1. Sc2Ti2Ge2N [I4/mmm]: r2SCAN total magnetic moment 0.00 μB per formula unit
2. monoclinic CrFeO₇V [Cc]: PBE total magnetic moment 0.00 μB per formula unit
3. cubic Co₃Cu [Pm3̄m]: PBE total magnetic moment 5.25 μB per formula unit
4. rhombohedral Mg₂Mn₅STe₆ [R3m]: PBEsol (remark: not the ground state) total magnetic moment 24.69 μB per formula unit
5. orthorhombic DyFeMn [Imma]: r2SCAN (remark: 4f moments left out) total magnetic moment 0.00 μB per formula unit
6. triclinic CrO₄₈Pb₁₆Zr₁₅ [P1]: r2SCAN (remark: the magnetic order is undecided) total magnetic moment 2.00 μB per formula unit
7. orthorhombic H₂O₂Sr [Pnma]: PBE total magnetic moment 0.00 μB per formula unit
8. Sr2ZrGeO6 [Pnma]: r2SCAN total magnetic moment 0.00 μB per formula unit
9. tetragonal CrRh₄ [I4/m]: AM05 total magnetic moment 1.20 μB per formula unit
10. rhombohedral GeI₃K [R3̄]: optB86b-vdW total magnetic moment 0.00 μB per formula unit
11. orthorhombic CaFe₄NaP₄ [Cmmm]: r2SCAN+rVV10 total magnetic moment 0.00 μB per formula unit
12. B2 CoFe [Pm-3m]: PBE total magnetic moment 4.35 μB per formula unit
13. rhombohedral In₆O₁₂W [R3̄]: r2SCANh total magnetic moment 0.00 μB per formula unit
14. cubic Ba₂MoO₆Ta [Fm3̄m]: r2SCAN+U total magnetic moment 0.00 μB per formula unit
15. orthorhombic Ga₂Se₂SrTe₂ [Fddd]: HSE06 total magnetic moment 0.00 μB per formula unit
16. triclinic C₇H₄CuN₄O₃ [P1̄]: r2SCAN+rVV10 total magnetic moment 1.00 μB per formula unit
17. tetragonal MgS₂Zn [P4̄m2]: HSEsol total magnetic moment 0.00 μB per formula unit
18. orthorhombic Ta₅Zn [Cmmm]: r2SCAN total magnetic moment 0.00 μB per formula unit
19. tetragonal Mg₂N₂Ra [I4/mcm]: r2SCAN total magnetic moment 0.00 μB per formula unit
20. monoclinic Cl₃I₄P [Cm]: r2SCAN+D4 total magnetic moment 0.00 μB per formula unit
21. tetragonal LuNaO₂ [P4/mmm]: r2SCAN total magnetic moment 0.00 μB per formula unit
22. Li2ThF6 [Fm-3m]: HSE06 total magnetic moment 0.00 μB per formula unit
23. monoclinic CrPdSe₄ [P2/m]: HLE17 (remark: another spin order may be lower) total magnetic moment 2.53 μB per formula unit
24. triclinic MgMoO₃ [P1̄]: r2SCANh total magnetic moment 0.00 μB per formula unit
25. rhombohedral CuFe₂IO₆ [R3]: HISS (remark: not the ground state) total magnetic moment 10.0 μB per formula unit
26. orthorhombic Pu₃Ru [Pnma]: PBE total magnetic moment 16.71 μB per formula unit
27. Ga2Ti2O7 [P2/m]: r2SCAN total magnetic moment 0.00 μB per formula unit
28. cubic Co₂InSc [Fm3̄m]: r2SCAN total magnetic moment 0.00 μB per formula unit
29. AgFeAlF6 [P42nm]: r2SCAN (remark: another spin order may be lower) total magnetic moment 4.00 μB per formula unit
30. tetragonal Cs₂I₄Ni [P4/mmm]: r2SCAN+rVV10 total magnetic moment 0.00 μB per formula unit
31. monoclinic AgCo₈NiPt₂ [P2/m]: LDA (remark: another spin order may be lower) total magnetic moment 14.33 μB per formula unit
32. tetragonal BaCdS₄Si [I4̄]: r2SCAN total magnetic moment 0.00 μB per formula unit